First-principles data

We ran PET-OMat-S (machine-learned potential) on CoFe2Ga4Ir4Ni3Ti2 [Fmm2] and found that its volume of the unit cell is 850.5 Å³ and its number of formula units Z is 4. We ran GGA-PBEsol on As4Ca3Ga2 [C2/c] and found that its volume of the unit cell is 852.3 Å³ and its number of atoms in the cell is 36. We ran GGA-PBE on beta-Ga2O3 [C2/m] and found that its volume of the unit cell (Z = 4) is 219.2 Å³ and its volume per atom is 10.96 Å³. We ran r²SCAN+rVV10 on BaSrSnBr6 [P42nm] and found that its volume of the unit cell is 714.4 Å³ and its number of atoms in the cell is 18. We ran r²SCAN+U on K4Co(PO4)2 [C2/m] and found that its volume of the unit cell (30 atoms) is 428.1 Å³. When Pb2NbTiO6 [I4mm] is calculated with GGA-PBEsol, the volume of the unit cell (20 atoms) is 252.7 Å³. We ran r²SCAN on MoP4 [C2/c] and found that its volume of the unit cell (Z = 4) is 325.8 Å³. We ran HSEsol on AlCa2Sn3Zn4 [C222] and found that its volume of the unit cell is 434.8 Å³ and its number of atoms in the cell is 20. When Heusler MnNi2Sn is calculated with PET-OMat-S (machine-learned potential), the volume of the unit cell is 220.7 Å³ and the number of formula units Z is 4. When FeNbNi2 [P4/mmm] is calculated with GGA-PBEsol, the volume of the unit cell (4 atoms) is 49.80 Å³ and the volume per atom is 12.45 Å³. We ran MACE-MPA-0 (machine-learned potential) on BaPd2SrTe2 [Pc] and found that its volume of the unit cell is 353.4 Å³ and its number of formula units Z is 2. When O5PbZnZr [P-1] is calculated with r²SCAN, the volume of the unit cell is 206.1 Å³ and the number of formula units Z is 2. When Al3GaIn3Sb7 [R3m] is calculated with MACE-MPA-0 (machine-learned potential), the volume of the unit cell (hexagonal axes) is 1363 Å³ and the number of atoms in the cell is 42. When B2Ta7 [Pmc21] is calculated with r²SCAN, the volume of the unit cell (72 atoms) is 1082 Å³. We ran BEEF-vdW on Ga4AlBAs4Sb2 [Cm] and found that its volume of the unit cell is 578.8 Å³ and its number of atoms in the cell is 24. When AsKO4Zn [Cc] is calculated with r²SCAN, the volume of the unit cell is 432.0 Å³ and the number of atoms in the cell is 28.